Computed values

1. Ge1 Hf1 N8 Si4 (Pm): PET-MAD-S 1.6 (machine-learned potential) cell volume V 163.8 Å³, number of formula units Z 1
2. Cr3 Ru1 (P4/mmm): SevenNet-l3i5 (machine-learned potential) (remark: doubtful: it relaxed to a cell whose proportions differ from the given one's by over 8%) cell volume V 49.95 Å³, number of atoms in the cell 4, volume per atom 12.49 Å³
3. Bi6 Li1 Na1 Pb1 Sn1 (R3m): r2SCAN+rVV10 unit cell volume (hexagonal axes) 945.0 Å³, number of formula units Z 3
4. C1 Li2 O3 (C2/m): PET-MAD-S 1.6 (machine-learned potential) conventional cell volume (Z = 4) 213.2 Å³